Calculated properties

G0W0 from r²SCAN predicts that α-calcium pentafluoroaluminate has a calculated direct–fundamental quasiparticle gap difference (G₀W₀, electron–hole interaction neglected) of 0.00 eV.